Simulation summary

Zn₂SnO₄(001) [spinel (100)]/tetragonal GeO₂(110) heterojunction; r2SCAN+rVV10 with HSE06 band edges; valence offset (film less substrate): 0.85 eV; conduction offset (film less substrate): -0.09 eV
Ge(110)/ZnCN₂(110) heterojunction; r2SCAN+rVV10 with HSE06 band edges; valence offset (film less substrate): 2.26 eV; conduction offset (film less substrate): -1.99 eV